At the DFT-r2SCAN level, CdGaAsS [R3m] shows a density of 5.02 g/cm³, an energy relative to competing phases of 12 meV per atom and a cohesive energy of 3.05 eV/atom. At the DFT-r2SCAN level, Nb$_{4}$WSi$_{3}$ [I4/mcm, no. 140] shows a density of 8.50 g/cm³, an energy relative to competing phases of -7 meV per atom, a cohesive energy of 6.59 eV/atom and a N(E$_{F}$) of 0.63 per eV per atom. According to DFT-r2SCAN, CaCo$_{2}$Ga$_{3}$ [Cmcm, no. 63] has a density of 6.20 g/cm³, an energy relative to competing phases of 25 meV per atom, a cohesive energy of 3.68 eV/atom and a N(E$_{F}$) of 0.52 per eV per atom. At the DFT-r2SCAN level, Li$_{2}$Se$_{2}$ [P$\bar{1}$, no. 2] shows a density of 3.38 g/cm³, an energy relative to competing phases of 52 meV per atom and a cohesive energy of 3.08 eV/atom. According to DFT-r2SCAN, InAl3N2Sb2 [R3m] has a density of 4.801 g/cm³, a mean nearest-neighbor separation of 2.166 Å, a lattice constant a of 3.815 Å, a c-axis length of 38.46 Å and an average of the 4 shortest interatomic distances from the N site of 2.165 Å. According to DFT-r2SCAN, Ga$_{5}$InP$_{4}$Sb$_{2}$ [P3m1, no. 156] has a density of 4.809 g/cm³, a mean nearest-neighbor separation of 2.421 Å, a lattice constant a of 4.056 Å, a c-axis length of 20.13 Å and an average of the 4 shortest interatomic distances from the In site of 2.593 Å. At the DFT-r2SCAN level, nickel-boron-phosphorus metallic glass (85 at.% Ni, 9 at.% B and 6 at.% P) (remark: a learned potential made the glass) shows a density of 8.514 g/cm³, a mean coordination of 11.967, an average bond length of 2.419 Å and an energy of formation from the elements of -0.048 eV/atom. According to DFT-r2SCAN, Fe4DySi2 [Pnnm, #58] (ISPIN = 1) has a density of 8.13 g/cm³ and a N(E$_{F}$) of 1.437 per eV per atom. According to r2SCAN+rVV10, GaTiSbO$_{6}$ [P4$_{2}$nm, no. 102] has a density of 5.85 g/cm³, an energy relative to competing phases of 10 meV per atom and a cohesive energy of 5.46 eV/atom. At the DFT-r2SCAN level, Mn$_{3}$Si [I4/mmm, no. 139] shows a density of 6.66 g/cm³, an energy relative to competing phases of -31 meV per atom, a cohesive energy of 3.87 eV/atom and a N(E$_{F}$) of 0.40 per eV per atom. Experimentally, Mn3Si (high temperature form) has a density of 6.6 g/cm³ (pycnometry). At the DFT-r2SCAN level, CaInN [Pmma, no. 51] shows a density of 4.80 g/cm³, a cohesive energy of 3.67 eV/atom and a N(E$_{F}$) of 0.17 per eV per atom. According to DFT-r2SCAN, TlAuS [Cmce, no. 64] has a density of 9.22 g/cm³, an energy relative to competing phases of 41 meV per atom and a cohesive energy of 3.12 eV/atom. According to r2SCAN+rVV10, amorphous B-doped SiO$_{2}$ (20 cation % B) (remark: a learned potential made the glass) has a density of 2.117 g/cm³, a Young's modulus of elasticity of 52.4 GPa, an average cation coordination number of 3.80, an average bond length of 1.579 Å and an energy of formation from the elements of -2.88 eV/atom. At the DFT-r2SCAN level, Hg$_{5}$Be$_{2}$Te$_{7}$ [R$\bar{3}$m, no. 166] shows a density of 8.755 g/cm³, a mean nearest-neighbor separation of 2.901 Å, a lattice constant a of 4.139 Å, a c-axis length of 73.42 Å and an average of the 6 shortest interatomic distances from the Be site of 2.785 Å. At the DFT-r2SCAN level, stannite Cu$_{2}$BeSnS$_{4}$ shows a density of 4.34 g/cm³, an energy relative to competing phases of 26 meV per atom and a cohesive energy of 3.94 eV/atom. According to DFT-r2SCAN, In$_{4}$Al$_{3}$N$_{2}$P$_{5}$ [R3m, no. 160] has a density of 4.226 g/cm³, a mean nearest-neighbor separation of 2.292 Å, a lattice constant a of 3.846 Å, a c-axis length of 66.56 Å and an average of the 4 shortest interatomic distances from the P site of 2.430 Å.